Simulation summary

r²SCAN run on HfB2O5 [P21/c], at 600 K finished: lattice heat conductivity = 6.4 W m-1 K-1, κ_L (isotopically pure) = 6.5 W m-1 K-1, phonon thermal conductivity for a grain size of 100 nm = 4.4 W m-1 K-1, phonon thermal diffusivity D_ph = 1.6 mm²/s, isochoric heat capacity per unit volume = 4.01 MJ/(m³ K), C_v-weighted anharmonic phonon linewidth as % of frequency = 1.9
r²SCAN run on LaRhPtAl2 [P4/nmm, #129] finished: K_0 = 125 GPa
r²SCAN run on ordered Cs0.5K0.5C [Pnma, #62] finished: elastic constant C11 = 28.4 GPa, elastic constant C12 = 13.4 GPa, elastic constant C13 = 12.6 GPa, elastic constant C22 = 37.1 GPa, elastic constant C23 = 17.9 GPa, elastic constant C33 = 27.1 GPa
HSE06 run on SrMg3Ge2 [C2/m, #12] finished: computed energy gap = 0.0 eV
HSE06 run on Cs2RuZnC6N6 [Fm-3m] finished: volume = 19 Å³/atom
r2SCAN+rVV10 run on Na3CePr2S6 [C2/m, #12] finished: splitting between the top valence band and the next same-spin band = 1.96 eV, E_VBM − E_VBM(opposite spin) = 1.95 eV
r²SCAN run on Mg12ZnGa3 [P4/mmm, #123] finished: average net Bader charge per Zn atom = -2.52 e, average net Bader charge per Ga atom = -3.59 e
r2SCAN + spin-orbit coupling run on La3YO6 [R-3, #148] finished: energy separation of the spin-split valence bands = 0.00 meV, VB spin-splitting coefficient α = 0.00 eV Å, conduction-electron spin splitting = 0.00 meV, spin-splitting coefficient α_CB = 0.00 eV Å
r2SCAN+rVV10 run on Mo2BC (molybdenum borocarbide) [Cmcm, #63] finished: volume = 10 Å³/atom
MACE-MPA-0+D3(BJ) (machine-learned potential) run on Mg2Zn3Se2Te3 [R3m, #160] finished: volume = 28 Å³/atom
r2SCAN+rVV10 run on K3Sb(10-10)/Ba4Ta2O9(0001) interface, lattice match 2 finished: separation work = 1.01 J/m^2, shortest interatomic distance across the interface = 2.53 Å, dipole-induced potential shift at the interface = 0.333 eV
r²SCAN run on ordered Cs0.75K0.25F [Cmmm, #65] finished: energy separation ΔE to the next valence band = 0.00 eV
r²SCAN run on BaLa2YRu [P4/mmm, #123] finished: volume = 36 Å³/atom
r2SCAN+rVV10 run on C4H18B10N2 [C2/c, #15] finished: energy separation ΔE to the next valence band = 0.12 eV
mBEEF run on Y2HfTiN2O4 [C2] finished: volume = 12 Å³/atom
r²SCAN run on Rh4Zn2InGa [P4/mmm, #123] finished: shear elastic modulus = 87.0 GPa, modulus of elasticity in tension = 227 GPa, Poisson's ratio (μ) = 0.31, ρ_calc = 10.7 g/cm3, B = 194 GPa, universal anisotropy index A^U = 0.26